Computed values

r2SCAN meta-GGA gives NpCu2Ge2 (I4/mmm) an interband contribution to ε_2 at 0.5 eV of 18, an interband contribution to ε_2 at 0.75 eV of 30, an interband contribution to ε_2 at 1 eV of 35, an interband contribution to ε_2 at 1.25 eV of 28, an interband contribution to ε_2 at 1.5 eV of 26 and an interband contribution to ε_2 at 2 eV of 18.